Calculated properties

We ran r2SCAN on Bi1 K2 O3 (C2/m) and found that its energy above hull is 44 meV/atom, its cohesive energy is 3.49 eV/atom, its states at Fermi level is 0.07 per eV per atom, its unenhanced Sommerfeld coefficient is 0.96 mJ/(mol K²), its density is 5.39 g/cm³ and its formation energy with spin-orbit coupling is -1.332 eV/atom.
When Co1 Zn1 Zr4 (P4/mcc) is calculated with r2SCAN, the energy above hull is 46 meV/atom, the cohesive energy is 4.99 eV/atom, the states at Fermi level is 1.31 per eV per atom, the unenhanced Sommerfeld coefficient is 18.48 mJ/(mol K²) and the density is 7.03 g/cm³.
When Sb1 Se4 Sn5 (I4/m) is calculated with r2SCAN+rVV10, the energy above hull is 57 meV/atom, the cohesive energy is 3.42 eV/atom, the states at Fermi level is 0.31 per eV per atom, the unenhanced Sommerfeld coefficient is 7.3 mJ/(mol K²), the density is 6.31 g/cm³ and the formation energy with spin-orbit coupling is -0.320 eV/atom.
We ran r2SCAN on Mg2Rh3In (Cmmm) and found that its energy above hull is 9 meV/atom, its cohesive energy is 4.24 eV/atom, its states at Fermi level is 0.38 per eV per atom, its unenhanced Sommerfeld coefficient is 5.34 mJ/(mol K²) and its density is 8.52 g/cm³.